Calculated properties

With derived from HSE06, and from the study of doping limits (r²SCAN, against HSE06's band edges), we obtain for Ag4Hg4V3O12(AsO4) (C2) a span between the two doping limits of 0.59 eV.

With derived from HSE06, and from the study of doping limits (r²SCAN+rVV10, against HSE06's band edges), we obtain for HoH2I (R-3m, rhombohedral) a span between the two doping limits of 1.96 eV.